Calculated properties

Calculations on orthorhombic Ni5In3 (No. 65) with r2SCAN yield an energy above hull of 105 meV/atom, a cohesive energy of 3.87 eV/atom, a states at Fermi level of 0.61 per eV per atom, an unenhanced Sommerfeld coefficient of 11.52 mJ/(mol K²) and a density of 9.52 g/cm³.
Calculations on orthorhombic CuNiPtS4 (No. 74) with r2SCAN yield an energy above hull of 0.0 meV/atom, a cohesive energy of 4.18 eV/atom, a states at Fermi level of 0.24 per eV per atom, an unenhanced Sommerfeld coefficient of 3.99 mJ/(mol K²), a density of 6.32 g/cm³ and a formation energy with spin-orbit coupling of -0.463 eV/atom.
Calculations on Pd3Zn3Al (R-3m) with r2SCAN yield an energy above hull of 83 meV/atom, a cohesive energy of 3.45 eV/atom, a states at Fermi level of 0.27 per eV per atom, an unenhanced Sommerfeld coefficient of 4.48 mJ/(mol K²) and a density of 8.37 g/cm³.
Calculations on La3RuRh (P21/c) with r2SCAN yield an energy above hull of 54 meV/atom, a cohesive energy of 5.17 eV/atom, a states at Fermi level of 0.53 per eV per atom, an unenhanced Sommerfeld coefficient of 6.20 mJ/(mol K²) and a density of 7.51 g/cm³.
With r2SCAN, we obtain for monoclinic La3Co2Cu4 (No. 12) an energy above hull of 123 meV/atom, a cohesive energy of 4.11 eV/atom, a states at Fermi level of 0.74 per eV per atom, an unenhanced Sommerfeld coefficient of 15.57 mJ/(mol K²) and a density of 7.11 g/cm³.
With r2SCAN, we obtain for tetragonal Cs2AgCu2F7 (No. 139) an energy above hull of 61 meV/atom, a cohesive energy of 3.61 eV/atom, a states at Fermi level of 0.14 per eV per atom, an unenhanced Sommerfeld coefficient of 4.0 mJ/(mol K²) and a density of 5.49 g/cm³.
Calculations on hexagonal Mg7Bi (No. 187) with r2SCAN yield an energy above hull of 67 meV/atom, a cohesive energy of 1.82 eV/atom, a states at Fermi level of 0.38 per eV per atom, an unenhanced Sommerfeld coefficient of 7.12 mJ/(mol K²), a density of 3.37 g/cm³ and a formation energy with spin-orbit coupling of -0.023 eV/atom.
With r2SCAN, we obtain for monoclinic Sr3Zn2Ge2 (No. 12) an energy above hull of 86 meV/atom, a cohesive energy of 2.80 eV/atom, a states at Fermi level of 0.46 per eV per atom, an unenhanced Sommerfeld coefficient of 7.56 mJ/(mol K²) and a density of 4.69 g/cm³.
Calculations on hexagonal ordered Hf0.25Ti0.75 (No. 194) with r2SCAN yield an energy above hull of 44 meV/atom, a cohesive energy of 5.07 eV/atom, a states at Fermi level of 0.88 per eV per atom, an unenhanced Sommerfeld coefficient of 2.07 mJ/(mol K²), a density of 7.19 g/cm³ and a formation energy with spin-orbit coupling of 0.027 eV/atom.
With r2SCAN, we obtain for orthorhombic Na2HgIn3 (No. 25) an energy above hull of 11 meV/atom, a cohesive energy of 1.87 eV/atom, a states at Fermi level of 0.32 per eV per atom, an unenhanced Sommerfeld coefficient of 4.56 mJ/(mol K²), a density of 6.43 g/cm³ and a formation energy with spin-orbit coupling of -0.255 eV/atom.
Calculations on Eu2PdH6 (I4/mmm) with r2SCAN yield an energy above hull of 0.0 meV/atom, a cohesive energy of 3.10 eV/atom, a states at Fermi level of 0.53 per eV per atom, an unenhanced Sommerfeld coefficient of 11.25 mJ/(mol K²) and a density of 7.12 g/cm³.
With r2SCAN, we obtain for monoclinic Ti4Au3Sn2 (No. 12) an energy above hull of 48 meV/atom, a cohesive energy of 4.34 eV/atom, a states at Fermi level of 0.33 per eV per atom, an unenhanced Sommerfeld coefficient of 7.11 mJ/(mol K²), a density of 10.47 g/cm³ and a formation energy with spin-orbit coupling of -0.415 eV/atom.